Computed values

## Sr3ZnNb2O9 in P-3m1
DFT-r2SCAN results
Pugh's ductility index (B/G): 2.37
longitudinal sound velocity vL: 6.61 km/s
transverse elastic wave velocity vt: 3.44 km/s
average sound velocity: 3.85 km/s
Debye temp.: 488 K
κL,min: 1.4 W m⁻¹ K⁻¹

## Hf₃Ti₃CoTe₂ in P6̄2m
DFT-r2SCAN results
remark: metallic, and in good metals electrons carry most of the heat
Pugh's ductility index (B/G): 1.93
longitudinal sound velocity vL: 4.73 km/s
transverse elastic wave velocity vt: 2.62 km/s
average sound velocity: 2.92 km/s
Debye temp.: 325 K
κL,min: 0.78 W m⁻¹ K⁻¹

## BaSi2O4(OH)2·2H2O in P21/c
DFT-r2SCAN results
Pugh's ductility index (B/G): 1.86
longitudinal sound velocity vL: 5.05 km/s
transverse elastic wave velocity vt: 2.82 km/s
average sound velocity: 3.14 km/s
Debye temp.: 430 K
κL,min: 1.3 W m⁻¹ K⁻¹

## Au4In3Sb3 in P3m1
DFT-r2SCAN results
remark: metallic, and in good metals electrons carry most of the heat
Pugh's ductility index (B/G): 6.55
longitudinal sound velocity vL: 3.03 km/s
transverse elastic wave velocity vt: 1.08 km/s
average sound velocity: 1.23 km/s
Debye temp.: 126 K
κL,min: 0.34 W m⁻¹ K⁻¹

## La3Sc5 in Cmmm
DFT-r2SCAN results
remark: metallic, and in good metals electrons carry most of the heat
Pugh's ductility index (B/G): 1.73
longitudinal sound velocity vL: 3.88 km/s
transverse elastic wave velocity vt: 2.22 km/s
average sound velocity: 2.46 km/s
Debye temp.: 239 K
κL,min: 0.49 W m⁻¹ K⁻¹

## Mg₃InGa₂ in P4/mmm
DFT-r2SCAN results
remark: metallic, and in good metals electrons carry most of the heat
Pugh's ductility index (B/G): 2.38
longitudinal sound velocity vL: 4.19 km/s
transverse elastic wave velocity vt: 2.18 km/s
average sound velocity: 2.44 km/s
Debye temp.: 267 K
κL,min: 0.65 W m⁻¹ K⁻¹

## rhodonite (MnSiO3) in P-1
r²SCAN+U results
Pugh's ductility index (B/G): 2.26
longitudinal sound velocity vL: 6.60 km/s
transverse elastic wave velocity vt: 3.48 km/s
average sound velocity: 3.89 km/s
Debye temp.: 511 K
κL,min: 1.5 W m⁻¹ K⁻¹

## KZn₂(BO₃)Cl₂ in R32
DFT-r2SCAN results
Pugh's ductility index (B/G): 2.35
longitudinal sound velocity vL: 4.49 km/s
transverse elastic wave velocity vt: 2.34 km/s
average sound velocity: 2.62 km/s
Debye temp.: 284 K
κL,min: 0.68 W m⁻¹ K⁻¹

## Y₂PdCu₃Ge₄ in P4̄m2
DFT-r2SCAN results
remark: metallic, and in good metals electrons carry most of the heat
Pugh's ductility index (B/G): 3.16
longitudinal sound velocity vL: 4.64 km/s
transverse elastic wave velocity vt: 2.19 km/s
average sound velocity: 2.47 km/s
Debye temp.: 285 K
κL,min: 0.75 W m⁻¹ K⁻¹

## ZnIn₂Te₂Se₂ in P1
r²SCAN+rVV10 results
Pugh's ductility index (B/G): 1.89
longitudinal sound velocity vL: 3.25 km/s
transverse elastic wave velocity vt: 1.81 km/s
average sound velocity: 2.02 km/s
Debye temp.: 193 K
κL,min: 0.40 W m⁻¹ K⁻¹

## Rb₂CaThSe₄ in P2/m
r²SCAN+rVV10 results
Pugh's ductility index (B/G): 1.69
longitudinal sound velocity vL: 3.65 km/s
transverse elastic wave velocity vt: 2.10 km/s
average sound velocity: 2.33 km/s
Debye temp.: 218 K
κL,min: 0.43 W m⁻¹ K⁻¹

## BaPtF₆ in R3̄m
DFT-r2SCAN results
Pugh's ductility index (B/G): 2.31
longitudinal sound velocity vL: 3.79 km/s
transverse elastic wave velocity vt: 1.99 km/s
average sound velocity: 2.22 km/s
Debye temp.: 270 K
κL,min: 0.72 W m⁻¹ K⁻¹